Q: What does DFT (r2SCAN) give for a (103)-oriented Re₂Fe surface (I4/mmm, No. 139) (remark: on (103))?
A: The r2SCAN N₂(g) dissociative chemisorption barrier is 0.00 eV.